Calculated properties

- Fm-3m Li2Te(110) on I-42d CuGaS2(110): r2SCAN+rVV10 with HSE06 band edges band offset VBM(Li₂Te) − VBM(CuGaS₂) -0.102 eV, band offset CBM(Li₂Te) − CBM(CuGaS₂) 0.634 eV